When monoclinic C₁₀H₈Br₂CdCl₂N₂ [P2₁/c] is calculated with r2SCAN+rVV10, the Cl NQCC (absolute value) is 12.4 MHz and the position of the highest-frequency peak in the chlorine NQR spectrum is 6.25 MHz.
When the (001) orthorhombic Ca₃ZnO surface [Imma] is calculated with r2SCAN, the E_vac − EF is 2.63 eV.
When hexagonal WB₂(0001) on orthorhombic InGaN₂(100) [wurtzite (11-20)] is calculated with r2SCAN+rVV10 with HSE06 band edges (remark: this method failed a lab check: a barrier's change between two metals on one substrate), the electron barrier height is -0.160 eV and the hole barrier height is 1.75 eV.
When tetragonal ordered Cs₁.₅Rb₀.₅S [P4̄m2] (pressurized to 1 GPa) is calculated with PBE0-1/3, the computed VBM–CBM gap is 4.15 eV.
We ran r2SCAN with hybrid band edges on a 1L MoS₂ channel with an a-P₂O₅ dielectric (remark: a learned potential made the glass; this method failed its lab check) and found that its conduction band offset (P₂O₅ relative to MoS₂) is 2.733 eV and its valence band offset (MoS₂ relative to P₂O₅) is 4.087 eV.
We ran r2SCAN on monoclinic Sc₅Ga₄ [C2/m] and found that its mean distance between the gallium site and the 12 closest atoms is 3.063 Å.
When monoclinic ZnFeF₅ [P2₁/c] is calculated with r2SCAN+U, the second-order elastic constant C46 is -3.4 GPa.
When monoclinic C₆Br₄O₆Ru₂ [C2/m] (pressurized to 0.5 GPa) is calculated with r2SCAN+D3(BJ), the cell volume per atom is 18.6 Å³ per atom.
When Ga on Sr's site in SrGa2Si2O8 [C2/c] is calculated with r2SCAN with HSE06 band edges, the zero-phonon line energy E_ZPL for capture of a hole by the defect with charge -1 is 3.09 eV, the reorganisation energy λ for hole capture by a centre of charge -1 is 1.74 eV, the avg. phonon energy (h⁺ capture at q = -1) is 41 meV, the classical hole capture barrier (q = -1) is 0.26 eV, the emission maximum assuming radiative hole capture by a center of charge -1 is 1.35 eV and the emission FWHM at 300 K for hole capture in charge state -1 is 0.77 eV.
We ran r2SCAN on orthorhombic Sc₆Ni₂Ge [Immm] and found that its absorptive part of the interband relative permittivity at 3 eV is 13 and its absorptive part of the interband relative permittivity at 5 eV is 7.8.
When hexagonal BaThN₂ [P6₃/mmc] is calculated with r2SCAN, the Bader volume averaged over Ba sites is 25.0 Å³, the Bader volume averaged over Th sites is 19.5 Å³ and the Bader volume averaged over N sites is 17.1 Å³.
We ran r2SCAN+U on rhombohedral CsNiP₃O₉ [R3] and found that its n(O 2p) per atom summed over filled states is 5.1 and its occupied O 2p band centre relative to the VBM is -3.20 eV.